O12 Sc6 Te1 (space group R3̄) (at 600 K) was studied in r2SCAN meta-GGA, where its lattice thermal conductivity equals 4.1 W m⁻¹ K⁻¹, its lattice thermal conductivity without isotope scattering equals 4.1 W m⁻¹ K⁻¹, its lattice thermal conductivity at a crystallite size of 100 nm equals 3.3 W m⁻¹ K⁻¹, its thermal diffusivity α (lattice only) equals 1.2 mm²/s, its constant-volume volumetric heat capacity ρc_v equals 3.35 MJ/(m³ K) and its heat-capacity-weighted anharmonic phonon linewidth as a percentage of frequency equals 4.2.
VRh (space group Cmmm) (-3% biaxial strain in the (001) plane) was studied in WC, where its density of states N(E) averaged over approximately EF ± 0.2 eV equals 0.772 states/eV per atom and its Fermi velocity averaged over the Fermi surface equals 2.578 10⁵ m/s.
Within HSEsol, BaCa4Cd (space group P4/mmm) (+3% biaxial strain in the (001) plane) is found to have a lowest Γ-point phonon frequency excluding acoustic modes (imaginary reported as negative) of 40.53 cm^-1.
Ir1 S2 Y3 (space group I4/mmm) was studied in r2SCAN meta-GGA, where its wavelength of the reflectance dip equals 730 nm and its reflectance at the dip minimum equals 15 %.